First-principles data

crystal & space group & theory & result \\
\hline
triclinic Zr$_{3}$SnSe$_{6}$Te$_{2}$ & P1 & r2SCAN+D3(BJ) & conventional cell volume (Z = 1) 336.3 Å³ \\
W4C3 & Cmmm & r2SCAN+SOC & conventional cell volume 157.2 Å³; number of atoms in the cell 14 \\
rhombohedral GaBNP & R3m & PBE+D3(BJ) & conventional cell volume (hexagonal axes, 12 atoms) 141.0 Å³ \\
Mg2ZnTe3 & Cmc21 & PET-OMat-S+D3(BJ) (machine-learned potential) & conventional cell volume 754.7 Å³; number of atoms in the cell 24 \\
CeYO2Te & I4mm & r2SCAN & conventional cell volume (Z = 2) 203.6 Å³ \\
rhombohedral Ga$_{5}$Al$_{3}$N$_{8}$ & R3m & PBEsol & conventional cell volume (hexagonal axes) 530.1 Å³; number of formula units Z 3 \\
Ga5In3P8 & P3m1 & GFN1-xTB (tight binding) & conventional cell volume 378.0 Å³; number of formula units Z 1; volume per atom 23.62 Å³ \\
NbMoB2 & Amm2 & PBEsol & conventional cell volume 85.30 Å³; number of atoms in the cell 8 \\
trigonal KScMo$_{2}$O$_{8}$ & P$\bar{3}$m1 & r2SCAN+rVV10 & conventional cell volume (12 atoms) 203.0 Å³ \\
cubic MgLa$_{3}$Ru & Pm$\bar{3}$m & WC & conventional cell volume 165.2 Å³; number of formula units Z 1; volume per atom 33.04 Å³ \\
tetragonal IrCoNi$_{2}$Si$_{8}$ & P4mm & GFN1-xTB (tight binding) & conventional cell volume (12 atoms) 179.2 Å³ \\
LiAg3TiSe4 & P-43m & LDA+U & conventional cell volume (Z = 1) 211.8 Å³ \\